With HSE06+SOC, we obtain for holes in K3BAs2 (C2/c) a 900 K Seebeck coefficient when doped to 1e+18 carriers per cubic centimeter of 692 μV K⁻¹, a 900 K Seebeck coefficient when doped to 1e+19 carriers per cubic centimeter of 494 μV K⁻¹, a 900 K Seebeck coefficient when doped to 1e+20 carriers per cubic centimeter of 302 μV K⁻¹ and a 900 K Seebeck coefficient when doped to 1e+21 carriers per cubic centimeter of 136 μV K⁻¹.
Calculations on Te at the Sb position in half-Heusler ScNiSb (Δμ at the growth limit of lowest defect ΔHf) with r2SCAN with HSE06 band edges yield a defect formation energy E^f for a mid-gap Fermi level of 0.23 eV.
Calculations on Er2HfS5 (C2/m) with DFT-r2SCAN yield an E_form of -2.15 eV atom⁻¹.
Calculations on the (11-2) surface of AgSbAsO6 (C2/c) (ending in O over O and O) with DFT-r2SCAN yield a local moment on the silver atoms nearest the surface of 0.41 μ_B.
Calculations on trigonal NaPbLaCl6 (P-31c) with r2SCAN+rVV10 yield an electric field gradient Vzz at La of 3.38 ×10²¹ V/m², a lanthanum electric field gradient (EFG) asymmetry parameter of 0.00, a magnitude of the La quadrupole coupling constant of 16.8 MHz, a position of the highest-frequency peak in the lanthanum NQR spectrum of 3.61 MHz, an electric field gradient Vzz at Cl of 5.71 ×10²¹ V/m² and a chlorine electric field gradient (EFG) asymmetry parameter of 0.61.
Calculations on monoclinic zinc titanium nitride (P2_1) with r2SCAN+rVV10 yield an E_form of -1.07 eV atom⁻¹.
Calculations on tetragonal Ag2BeSnSe4 (I-4) with HSE06+SOC yield an undoped thermopower at 900 K with ∇T along a of -537 μV K⁻¹ and an intrinsic Scc(900 K) of -544 μV K⁻¹.
With DFT-r2SCAN, we obtain for Hf2NiSi3 (Fmmm) an electric field gradient Vzz at Ni of -5.23 ×10²¹ V/m², a nickel electric field gradient (EFG) asymmetry parameter of 0.03, a magnitude of the Ni quadrupole coupling constant of 20.5 MHz and a position of the highest-frequency peak in the nickel NQR spectrum of 10.3 MHz.
Calculations on hexagonal dinickel germanide (P6_3/mmc) (biaxially strained by -2% in the (0001) plane) with DFT-PBEsol yield a lowest zone-center optical phonon frequency (negative if imaginary) of 91.28 cm⁻¹.
With DFT-PBEsol, we obtain for NbIr (P4/mmm) (+1% uniaxial strain along [001]) a reflectance (589 nm) of 56.09 %, an index of refraction at 193 nm of 1.154 and an imaginary refractive index (193 nm) of 2.588.
With DFT-r2SCAN, we obtain for trigonal lithium strontium germanate (P3_121) a magnitude of the Sr quadrupole coupling constant of 45.9 MHz, a position of the highest-frequency peak in the strontium NQR spectrum of 7.05 MHz, an electric field gradient Vzz at Ge of 3.09 ×10²¹ V/m², a germanium electric field gradient (EFG) asymmetry parameter of 0.50, a magnitude of the Ge quadrupole coupling constant of 14.6 MHz and a position of the highest-frequency peak in the germanium NQR spectrum of 2.39 MHz.
With r2SCAN+rVV10, we obtain for AuSn2Se (R-3m) a reflectance dip wavelength of 610 nm and a reflectance at the dip minimum of 70 %.
Calculations on CuV2O6 (P-1) (+2% uniaxial strain along [001]) with HISS (remark: doubtful) yield an effective mass of electrons of 2.33 m_0.
Calculations on the tetragonal SmSF (1 0 0) surface (P4/nmm) (outermost layer a half layer of SmSF, subsurface SmSF) with DFT-r2SCAN (remark: 4f levels left out) yield an isotropic part of the surface stress tensor (positive for tension) of 1.0 N/m.
With DFT-r2SCAN, we obtain for tetragonal Ca2MgZn4Ge3 (P-4m2) (remark: metallic, and in good metals electrons carry most of the heat) a bulk modulus divided by modulus of rigidity of 1.47, a longitudinal sound velocity of 4.94 km s⁻¹, a shear wave velocity of 2.95 km s⁻¹, a mean acoustic wave velocity of 3.26 km s⁻¹, a characteristic Debye temperature Θ of 362 K and a minimum lattice thermal conductivity κ_min of 0.84 W m-1 K-1.
With DFT-r2SCAN, we obtain for cubic V6FeIn (Pm-3) an electric field gradient Vzz at V of 2.95 ×10²¹ V/m², a vanadium electric field gradient (EFG) asymmetry parameter of 0.93, a magnitude of the V quadrupole coupling constant of 3.70 MHz, a position of the highest-frequency peak in the vanadium NQR spectrum of 0.719 MHz, an electric field gradient Vzz at Fe of 0.00 ×10²¹ V/m² and an electric field gradient Vzz at In of 0.00 ×10²¹ V/m².
Calculations on monoclinic CuCr3(PO4)4 (Pm) (evaluated at temperature T = 600 K) with r2SCAN+U yield a Λ_median of heat-carrying phonons of 30 nm, a median group velocity of heat-carrying phonons of 3.8 km s⁻¹ and a thermal-conductivity-weighted median phonon lifetime of 7.9 ps.
With revPBE0, we obtain for monoclinic LuAlTa2O8 (P2/m) a computed energy band gap of 4.76 eV.
With DFT-r2SCAN, we obtain for L10 NiCu (P4/mmm) a mean CLTE (100 K) of 7.6 ppm/K, a mean CLTE (200 K) of 11.8 ppm/K, a mean CLTE (300 K) of 13.0 ppm/K, a mean CLTE (400 K) of 13.5 ppm/K, a mean CLTE (500 K) of 13.8 ppm/K and a mean CLTE (700 K) of 14.2 ppm/K.
Calculations on monoclinic Zr3GeO8 (C2/m) with rigid-ion Morse (force field) (remark: without LO-TO splitting) yield a highest optical phonon frequency at Γ of 955 cm⁻¹.
With DFT-r2SCAN, we obtain for the tetragonal ordered Hf0.5Ti0.5PdCuIn (0 0 1) surface (P-4m2) (outermost layer TiIn, subsurface PdCu) an E_vac − EF of 4.20 eV.
Calculations on Si/Ge on a (001) Si substrate with HSE06+SOC yield a barrier height for electrons going from Si to Ge of 0.392 eV, a barrier height for holes going from Si to Ge of -1.06 eV, a computed bandgap of Si of 1.12 eV and a computed bandgap of Ge of 0.455 eV. Measurements on the interface of Si with Ge find a conduction band offset of 0.24 eV (in size, 298 K, n-Ge on p-Si heterojunction, capacitance-voltage) and a valence band offset of 0.81 eV (Ge's edge is the higher, (001) face, pseudomorphic, Ge strained to cubic Si, in situ XPS).
Calculations on tetragonal YNi2P2 (I4/mmm) with DFT-r2SCAN yield a bulk modulus B of 156 GPa.
Calculations on a neutral Zr interstitial in trigonal SrZrTeO6 (P312) (27-atom host supercell) with DFT-HSE06 yield a computed widest gap in the density of states around EF of 3.323 eV and a computed highest occupied to lowest unoccupied eigenvalue gap of 3.323 eV.
Calculations on monoclinic LiSbAt4 (C2/m) with r2SCAN+rVV10 yield an electric field gradient Vzz at Li of 0.069 ×10²¹ V/m², a lithium electric field gradient (EFG) asymmetry parameter of 0.03, a magnitude of the Li quadrupole coupling constant of 0.067 MHz, a position of the highest-frequency peak in the lithium NQR spectrum of 0.033 MHz, an electric field gradient Vzz at Sb of -10.4 ×10²¹ V/m² and an antimony electric field gradient (EFG) asymmetry parameter of 0.14.
With r2SCAN+U, we obtain for tetragonal CrTiSnO6 (P4_2nm) a magnetic moment on the chromium atom of 1.77 μ_B.
With r2SCAN with HSE06 band edges, we obtain for Zr at the Tb position in hexagonal Tb3WO6(BO3) (P6_3) (remark: further charges may be stable) an emission bandwidth at 300 K for hole capture by a center of charge 0 of 0.66 eV.
With DFT-r2SCAN, we obtain for tetragonal WMn3Al4Si4 (P4/nmm) a volumetric mass density of 6.27 g/cm3, a ΔE vs. competing phases of 44 meV/atom, a cohesion energy of 4.49 eV atom⁻¹ and a Fermi-level density of states of 0.11 per eV per atom.
Calculations on orthorhombic Ba2GaN (Pnma) with r2SCAN+rVV10 yield a L* value of 61, an a* coordinate in CIELAB color space of -1, a b* coordinate in CIELAB colour space of -2 and a C*ab of 2.
Calculations on SrAg2SnSe2S2 (C2) (at 300 K) with r2SCAN+rVV10 yield a phonon thermal conductivity (κph) of 0.49 W m-1 K-1, an isotopically pure lattice thermal conductivity of 0.50 W m-1 K-1, a lattice thermal conductivity at a grain size of 100 nm of 0.45 W m-1 K-1, a lattice contribution to the thermal diffusivity of 0.31 mm²/s, a ρc_v of 1.58 MJ/(m³ K) and a heat-capacity-weighted anharmonic linewidth-to-frequency ratio in percent of 7.8.
Calculations on orthorhombic Y4GaSbS9 (Aea2) with DFT-HSE06 yield a computed minimum direct band gap of 3.19 eV, a computed SOC-corrected band gap of 3.10 eV and a computed min. direct gap (incl. SOC) of 3.12 eV. In the lab, Y4GaSbS9 (orthorhombic) shows a band gap of 2.06 eV.
Calculations on rhombohedral Ba2MnIr3O12 (R-3m) with DFT-HSE06 yield a computed single-spin-channel band gap of 0.51 eV.